Calculated properties

[PBEsol+DMFT] tetragonal Ni2La3S6 (I4/mmm, tetragonal), +2.4% biaxial strain in the (001) plane: largest lasting moment of a d shell in the paramagnet = 0.578 μB, largest instantaneous moment of a d shell = 1.080 μB, mass enhancement of the quasiparticles = 3.248
[PBEsol+DMFT] cubic niobium monoxide (Pm-3m, cubic), +1% uniaxial strain along [111]: largest lasting moment of a d shell in the paramagnet = 0.099 μB, largest instantaneous moment of a d shell = 1.581 μB, mass enhancement of the quasiparticles = 1.127
[PBEsol+DMFT] tetragonal AgPt9Fe2 (P4/mmm, tetragonal), neutral vacancy on the Pt sublattice (site 1 of 4), 48-atom cell: largest lasting moment of a d shell in the paramagnet = 2.867 μB, largest instantaneous moment of a d shell = 3.016 μB
[PBEsol+DMFT] cubic Co2W (Fd-3m, cubic), on the lattice of TaCo2: largest lasting moment of a d shell in the paramagnet = 0.387 μB, largest instantaneous moment of a d shell = 1.538 μB, mass enhancement of the quasiparticles = 1.485
[PBEsol+DMFT] monoclinic Co7Ta2 (C2/m, monoclinic), on the lattice of Hf2Co7: largest lasting moment of a d shell in the paramagnet = 0.578 μB, largest instantaneous moment of a d shell = 1.553 μB, mass enhancement of the quasiparticles = 1.837
[PBEsol+DMFT] Nb3Mo5 (Im-3m): largest lasting moment of a d shell in the paramagnet = 0.089 μB, largest instantaneous moment of a d shell = 1.766 μB
[PBEsol+DMFT] B2 MnPd (Pm-3m): largest lasting moment of a d shell in the paramagnet = 3.910 μB, largest instantaneous moment of a d shell = 3.993 μB
[PBEsol+DMFT] cubic GaFe2Ti (Fm-3m, cubic), +0.75% biaxial strain in the (001) plane: largest lasting moment of a d shell in the paramagnet = 0.657 μB, largest instantaneous moment of a d shell = 1.872 μB, mass enhancement of the quasiparticles = 1.796